DFT results

PtVO₄ (space group I4₁md) | DFT (r2SCAN) | max. atomic-sphere spin moment m_s 0.84 μB | total energy of the lowest non-AM ordering minus that of the lowest AM ordering -18 meV per magnetic atom
C₂₆H₃₀N₈O₆S₂ (space group P-1) | r2SCAN+rVV10 | density of states effective mass for electrons 8.1 mₑ | CB effective density of states at 300 K 5.8e+20 cm^-3 | energy separation to the next conduction band 1.51 eV | m_h 34 mₑ | m_dh* 18 mₑ | effective density of states at the valence band edge at 300 K 1.9e+21 cm^-3
germanium dioxide (space group C2) | DFT (r2SCAN) | mean Bader charge on germanium atoms 2.55 e | mean Bader charge on oxygen atoms -1.28 e
β′-AgCd, (110) surface plane, 14.1 Å thick layer | DFT (PBEsol) (remark: doubtful: the cells may differ in a second way, such as a distortion that only some of them made, so their differences needn't come from the stated change) | workfunction 4.43 eV
CaPdPt₃B (space group P6/mmm) | DFT (r2SCAN) | unscreened Drude plasma frequency ħω_p 4.34 eV | LSPR quality factor −ε′/ε″ (λ = 633 nm) 0.25 | solar absorptance α_s (opaque) 38 % | visible light transmission (VLT) through a 10 nm film 26 % | hyperbolic window width 0.00 eV | average interband contribution to Im(ε) in the 800–2500 nm range 43
trirutile zinc antimonate, V_{Sb} defect, growth conditions giving the lowest defect formation energy | r2SCAN with HSE06 band edges | E_f(q = 0, E_F = E_VBM) 9.50 eV | E_f(q = -1, E_F = E_VBM) 11.60 eV | E_f(q = -2, E_F = E_VBM) 14.46 eV | E_f(q = -3, E_F = E_VBM) 17.05 eV | E_f(q = -4, E_F = E_VBM) 19.98 eV | E_f(q = -5, E_F = E_VBM) 23.35 eV
Zr₆SnTe₂ (space group P-62m), NSP calculation | r2SCAN+rVV10 | mass density 7.51 g/cc | cohesive energy of the solid 5.52 eV/atom | N(E_F) 1.249 per eV per atom
Ni₂Co(PO₄)₂ (space group P2₁) | r2SCAN+U | EFG tensor eigenvalue V_zz for Co -9.35 ×10²¹ V/m² | asymmetry parameter of the electric field gradient at Co 0.29 | magnitude of C_Q(Co) 95.0 MHz | highest NQR transition frequency for Co 20.2 MHz
NaCa₃RuO₆ (space group R-3c) | DFT (r2SCAN) | 1D u_rms(Na) at 298 K 0.093 angstrom | 1D u_rms(Ca) at 298 K 0.080 angstrom | 1D u_rms(Ru) at 298 K 0.057 angstrom | 1D u_rms(O) at 298 K 0.083 angstrom
Fe2ICl6 (space group C2/c) | r2SCAN+U+rVV10 | D(E_F) 0.11 per eV per atom
TaNiRuRh (space group Pmmm) | DFT (r2SCAN) | inverse volume compressibility 271 GPa
BaMo₆Te₈ (space group R-3), V_{Mo}⁰ defect, vs. pure elements, 30 atoms/cell | MS-PBEl (remark: doubtful: it includes the strain energy of another functional's geometry) | energy of formation 2.08 eV
CoWO₃(SeO₄) (space group Cmc2₁) | r2SCAN+U+rVV10 | calculated direct band gap 2.54 eV
MgBe2Zn2S5 (space group R3m), -2% biaxial strain in the (10-10) plane | DFT (PBEsol) | mean atomic volume 17.4 A^3/atom
cadmium hexacyanoruthenate(II) (space group P-31m) | DFT (r2SCAN) | in-plane electron effective mass m*_ab 0.85 mₑ | effective electron mass in the c direction 0.84 mₑ
Pd2Si (space group I4/mmm) | anisotropic Eliashberg theory in r2SCAN | anisotropic Eliashberg Tc with the r2SCAN functional (incl. SOC correction, if any) 0.0 K